Simulation summary

crystal	space group	method	result
Al3Cu3Ni2	P-62m, No. 189	EAM (force field)	conventional cell volume (8 atoms) 111.8 Å³
HfTa3C4	P4/mmm, No. 123	PET-OMat-S (machine-learned potential)	conventional cell volume (Z = 1) 92.07 Å³; volume per atom 11.51 Å³
Au2La3CaSi2	P1, No. 1	SevenNet-l3i5 (machine-learned potential)	conventional cell volume 432.6 Å³; number of atoms in the cell 16
ZnPtGe	P4/nmm, No. 129	r²SCAN	conventional cell volume (6 atoms) 105.5 Å³